F-43m GaP(110) on I4/m XeIF7(112)
functional: r²SCAN+rVV10
work of separation: 1.08 J m⁻²
shortest distance across the interface: 1.60 Å
interface dipole Δ: -0.79 eV

cubic VTc(110) covered by cubic Na(110)
functional: r²SCAN+rVV10
work of separation: 1.45 J m⁻²
shortest distance across the interface: 2.93 Å
work function difference (Na minus VTc): -1.92 eV

rhombohedral CaMgC2O6(10-14) covered by rhombohedral CaCO3(10-14)
functional: r²SCAN+rVV10
work of separation: 1.21 J m⁻²
shortest distance across the interface: 2.05 Å
interface dipole Δ: 0.0357 eV

orthorhombic IrGe(011) covered by orthorhombic NbB(111)
functional: r²SCAN+rVV10
work of separation: 3.58 J m⁻²
shortest distance across the interface: 2.23 Å
work function difference (NbB minus IrGe): -0.591 eV

orthorhombic SnS(100) covered by cubic Na2S(110), fit 2
functional: r²SCAN+rVV10
work of separation: 0.496 J m⁻²
shortest distance across the interface: 2.77 Å
interface dipole Δ: -0.826 eV

hexagonal CdS(10-10) covered by orthorhombic Rb2S5(001)
functional: r²SCAN+rVV10
work of separation: 0.35 J m⁻²
shortest distance across the interface: 2.63 Å
interface dipole Δ: -1.25 eV

F-43m ZnSe(110) on Fddd Sc2Se3(001)
functional: r²SCAN+rVV10
work of separation: 1.00 J m⁻²
shortest distance across the interface: 2.43 Å
interface dipole Δ: 0.329 eV

trigonal Ta2C(0001) covered by hexagonal Mg(0001), fit 2
functional: r²SCAN+rVV10
work of separation: 3.05 J m⁻²
shortest distance across the interface: 2.95 Å
work function difference (Mg minus Ta2C): -1.19 eV

tetragonal SrWO4(001) covered by tetragonal CaWO4(001)
functional: r²SCAN+rVV10
work of separation: 1.47 J m⁻²
shortest distance across the interface: 2.42 Å
interface dipole Δ: 0.481 eV

trigonal SrMg2Bi2(10-11) covered by tetragonal HgCdTe2(001) [zincblende (100)]
functional: r²SCAN+rVV10
work of separation: 0.49 J m⁻²
shortest distance across the interface: 2.85 Å

rhombohedral CuCrO2(11-20) covered by orthorhombic SiS2(110)
functional: r²SCAN+rVV10
work of separation: 0.47 J m⁻²
shortest distance across the interface: 2.46 Å
interface dipole Δ: -0.57 eV

Al3Sc(111) in contact with ZrSi2(001) (C49 structure)
functional: r²SCAN+rVV10
work of separation: 2.27 J m⁻²
adhesion energy W_ad (capped at twice the metal's surface energy): 2.27 J m⁻²
Young's contact angle: 59 °
vertical distance across the interface: 2.16 Å